Within r2SCAN, CoGa2 (space group P4/mmm) (remark: not an altermagnet) is found to have a current spin polarization along the optimal direction of 0.00 %, a maximum altermagnetic splitting ΔE_max of 0.00 eV and a mean altermagnetic spin-splitting energy ⟨ΔE⟩ of 0.000 eV. CuFeVO5 (space group Pnnm) was studied in r2SCAN (remark: not an altermagnet), where its current spin polarization along the optimal direction equals 0.00 %, its maximum altermagnetic splitting ΔE_max equals 0.00 eV and its mean altermagnetic spin-splitting energy ⟨ΔE⟩ equals 0.000 eV. Within r2SCAN, triclinic Y5Gd3O12 (space group No. 1) (remark: not an altermagnet) is found to have a current spin polarization along the optimal direction of 0.00 %, a maximum altermagnetic splitting ΔE_max of 0.00 eV and a mean altermagnetic spin-splitting energy ⟨ΔE⟩ of 0.000 eV. orthorhombic Fe2Se3 (space group No. 44) was studied in r2SCAN, where its current spin polarization along the optimal direction equals 0.00 %, its maximum altermagnetic splitting ΔE_max equals 0.00 eV, its mean altermagnetic spin-splitting energy ⟨ΔE⟩ equals 0.000 eV and its altermagnetic (AM) stabilisation energy ΔE = min(E_non-AM) − min(E_AM) equals -4.8 meV per magnetic atom.